First-principles data

Crystal	Symmetry	Theory	Result
Mg3Zn3SnO8	#12	PBEsol	volume of the conventional unit cell (30 atoms) 315.9 Å³
YTlSSe	P-6m2	optB88-vdW	volume of the conventional unit cell (8 atoms) 221.8 Å³; volume per atom 27.72 Å³
Al2PSb	#123	PBEsol	volume of the conventional unit cell 79.15 Å³; number of formula units Z 1; volume per atom 19.79 Å³
SrYNiO4	I4mm	r2SCAN+U	volume of the conventional unit cell (Z = 2) 170.0 Å³; volume per atom 12.14 Å³
Li5CuSb2S8	#1	PET-OMAD-S (machine-learned potential)	volume of the conventional unit cell 335.8 Å³; number of atoms in the cell 16
LaY2Al6	#191	r2SCAN	volume of the conventional unit cell 199.3 Å³; number of formula units Z 1; volume per atom 22.14 Å³
TaCoCuAl	F-43m	LDA	volume of the conventional unit cell 203.1 Å³; number of formula units Z 4
Hg3Zn3Se5Te	#156	B3PW91	volume of the conventional unit cell (Z = 1) 330.3 Å³; volume per atom 27.52 Å³
Al5Sb3Te3	#25	r2SCAN+rVV10	volume of the conventional unit cell (Z = 1) 336.5 Å³
Li2FeCoP2	#115	CHGNet 0.3.0 (machine-learned potential)	volume of the conventional unit cell 77.27 Å³; number of atoms in the cell 6
Mg6SeTe5	R3	PBE0	volume of the conventional unit cell (hexagonal axes, 36 atoms) 1166 Å³; volume per atom 32.38 Å³
HfO2	Pca21	PBE	volume of the conventional unit cell 136.7 Å³; number of formula units Z 4
Eu2NiCuAs2	#187	PBEsol	volume of the conventional unit cell (6 atoms) 117.1 Å³
HgSO4	Cmcm	r2SCAN+rVV10	volume of the conventional unit cell (Z = 4) 319.7 Å³
FeVO4	C2221	r2SCAN+U	volume of the conventional unit cell 500.4 Å³; number of atoms in the cell 24
indium metal	#229	WC	volume of the conventional unit cell 51.85 Å³; number of atoms in the cell 2
ScGaAl2O6	#160	AM05	volume of the conventional unit cell (hexagonal axes, Z = 3) 303.0 Å³
wurtzite gallium mononitride	-	PBE+D3(BJ)	volume of the conventional unit cell 46.70 Å³; number of formula units Z 2; volume per atom 11.67 Å³
Cd2ZnGe	#216	BLYP	volume of the conventional unit cell 354.9 Å³; number of atoms in the cell 16; volume per atom 22.18 Å³
V6AlGa	#38	SevenNet-0 (machine-learned potential)	volume of the conventional unit cell 224.0 Å³; number of formula units Z 2
MgPd14Ag	#38	r2SCAN	volume of the conventional unit cell (32 atoms) 484.5 Å³
EuGa2Se4	Fddd	PBE	volume of the conventional unit cell (Z = 32) 6048 Å³
BiGaTe	#62	r2SCAN+rVV10	volume of the conventional unit cell (12 atoms) 374.6 Å³; volume per atom 31.22 Å³
huanzalaite (magnesium wolframate)	-	r2SCAN+U	volume of the conventional unit cell (Z = 2) 131.2 Å³